monoclinic LaYO$_{3}$ (C2, #5) by r²SCAN → elastic stiffness C44 57.5 GPa, elastic stiffness C55 43.0 GPa, elastic stiffness C66 57.1 GPa, elastic stiffness C15 1.1 GPa, elastic stiffness C25 0.6 GPa, elastic stiffness C35 1.1 GPa
CaAg2F6 (P-1) by r2SCAN+rVV10 → elastic stiffness C11 97.7 GPa, elastic stiffness C12 44.0 GPa, elastic stiffness C13 65.4 GPa, elastic stiffness C22 123 GPa, elastic stiffness C23 56.4 GPa, elastic stiffness C33 106 GPa
orthorhombic HfZr$_{2}$IrAu$_{2}$Al$_{3}$ (Amm2, #38) by r²SCAN → elastic stiffness C44 68.7 GPa, elastic stiffness C55 101 GPa, elastic stiffness C66 102 GPa
monoclinic FeNbO$_{4}$ (P2/c, #13) by r2SCAN+U → elastic stiffness C46 8.0 GPa